r2SCAN+rVV10 run on amorphous Ta0.7Hf0.17Ti0.13Ox (remark: a learned potential made the glass) finished: electronic dielectric constant = 4.30, ε_s = 19.3